{"compound": "m-HfO2", "system": "Cr interstitial (Cr_{i})", "method": "r²SCAN with HSE06 band edges", "FWHM at 300 K of the luminescence from electron capture by a centre of charge +3 [eV]": 0.74}
{"compound": "rhombohedral BaTiO3", "space_group": "R3m", "system": "Al on Ti's site", "method": "r²SCAN with HSE06 band edges", "FWHM at 300 K of the luminescence from electron capture by a centre of charge 0 [eV]": 0.64}
{"compound": "Al2O3", "space_group": "Pbcn", "system": "S on O's site, site 8d at 0.15 0.39 0.4", "method": "r²SCAN with HSE06 band edges", "remark": "further charges may be stable", "FWHM at 300 K of the luminescence from electron capture by a centre of charge +1 [eV]": 0.79}
{"compound": "B2AsP", "space_group": "P-4m2", "system": "interstitial H", "method": "r²SCAN with HSE06 band edges", "FWHM at 300 K of the luminescence from electron capture by a centre of charge +1 [eV]": 0.41}
{"compound": "Mg4 Se5 Zn1", "space_group": "R3m, No. 160", "system": "antisite Se on the Zn sublattice (SeZn)", "method": "r²SCAN+rVV10 with HSE06 band edges", "PL band width W(300 K) for hole capture by the -1 state [eV]": 0.56}
{"compound": "4H-SiC", "space_group": "P63mc, No. 186", "system": "C vacancy (VC), site 2a at 0 0 0.19", "method": "HSE06 hybrid DFT", "remark": "further charges may be stable", "PL band width W(300 K) for hole capture by the +1 state [eV]": 0.50}
{"compound": "Rb2Bi2(SeO3)3F2", "space_group": "Cm", "system": "Cl on O's site, site 4b at 0.31 0.22 0.04", "method": "r²SCAN with HSE06 band edges", "remark": "further charges may be stable", "FWHM at 300 K of the luminescence from electron capture by a centre of charge +1 [eV]": 0.75}
{"compound": "Ga1 In1 O4 Zn1", "space_group": "R3m, No. 160", "system": "Ag interstitial (Ag_{i})", "method": "r²SCAN with HSE06 band edges", "FWHM at 300 K of the luminescence from electron capture by a centre of charge +2 [eV]": 0.56}
{"compound": "2H-WSe2", "space_group": "P63/mmc", "system": "Se vacancy", "method": "DD-RSH-CAM", "PL band width W(300 K) for hole capture by the -1 state [eV]": 0.19}
{"compound": "K2Zr(BO3)2", "space_group": "R-3m", "system": "B vacancy", "method": "r²SCAN with HSE06 band edges", "FWHM at 300 K of the luminescence from electron capture by a centre of charge -2 [eV]": 0.80}
{"compound": "Al4 As1 Sb3", "space_group": "P-43m, No. 215", "system": "Sb vacancy (VSb)", "method": "r²SCAN+rVV10 with HSE06 band edges", "remark": "further charges may be stable", "FWHM at 300 K of the luminescence from electron capture by a centre of charge +1 [eV]": 0.35}
{"compound": "LaTmO3", "space_group": "Pnma", "system": "Ce on La's site", "method": "r²SCAN with HSE06 band edges", "FWHM at 300 K of the luminescence from electron capture by a centre of charge +1 [eV]": 0.68}
{"compound": "cubic HfV2O7", "space_group": "Pa-3, No. 205", "system": "O vacancy (Vac_{O}), site 24d at 0.06 0.7 0.41", "method": "r²SCAN with HSE06 band edges", "remark": "further charges may be stable", "PL band width W(300 K) for hole capture by the +1 state [eV]": 0.61}